compound; symmetry; functional; result
SrCaZnN2; I4mm; GGA-PBEsol; "volume of the conventional unit cell 171.7 Å³; number of formula units Z 2; volume per atom 17.17 Å³"
Zr4N4AtI3; Amm2; r2SCAN+D3(BJ); "unit cell volume 589.4 Å³; number of formula units Z 2"
Ba4SbSe2Br; I4/mmm; PET-OMAD-S (machine-learned potential); "unit cell volume 603.4 Å³; number of formula units Z 2"
In5Ga3O12; P1; PET-OMAD-S (machine-learned potential); "cell volume V 222.7 Å³; number of formula units Z 1; volume per atom 11.14 Å³"